[r2SCAN] cubic Cu3Sc [Pm-3m]: volume of the unit cell (4 atoms) = 57.12 Å³
[PBEsol] Ga2AsSb [P3m1]: volume of the unit cell = 409.1 Å³, number of atoms in the cell = 16, volume per atom = 25.57 Å³
[r2SCAN] rhombohedral Mn3Nb [R-3m]: volume of the unit cell (hexagonal axes) = 521.6 Å³, number of formula units Z = 9
[AM05] alpha-quartz GeO2 [P3121]: volume of the unit cell = 122.2 Å³, number of formula units Z = 3
[HSE06] monoclinic YLaSi2B2O10 [Pc]: volume of the unit cell = 353.6 Å³, number of atoms in the cell = 32
[SevenNet-l3i5 (machine-learned potential)] hexagonal Re3VHf2 [P6_3/mmc]: volume of the unit cell = 206.0 Å³, number of atoms in the cell = 12
[rVV10] C8H24Cl2AgN4O8 [P-1]: volume of the unit cell = 420.7 Å³, number of formula units Z = 1
[MACE-MPA-0 (machine-learned potential)] monoclinic CaK2Cl4 [C2/m]: volume of the unit cell (14 atoms) = 418.6 Å³